Computed values

TaCrSiC$_{3}$ (space group No. 156) by TM → volume of the conventional unit cell 69.85 Å³, number of atoms in the cell 6
bismuth telluride BiTe$_{2}$ (space group No. 164) by r²SCAN+rVV10 → volume of the conventional unit cell (3 atoms) 99.81 Å³, volume per atom 33.27 Å³
Pb$_{4}$MgS$_{3}$Se$_{2}$ (space group No. 107) by SevenNet-0 (machine-learned potential) → volume of the conventional unit cell 536.3 Å³, number of formula units Z 2, volume per atom 26.82 Å³
VNiGa2 (space group P4/mmm) by PBEsol → volume of the conventional unit cell 50.71 Å³, number of formula units Z 1